Simulation summary

Calculations on a neutral As vacancy (site 2 of 5) in InGaAl3As5 (space group Cm) (30-atom cell) with hybrid DFT (HSE06) (remark: doubtful: a missing or small moment may come from starting with too little spin, or none) yield a calculated largest Eg near the Fermi energy of 1.033 eV, a total spin moment ms of the cell of 0.000 Bohr magnetons and a highest spin moment of any atom of 0.000 Bohr magnetons.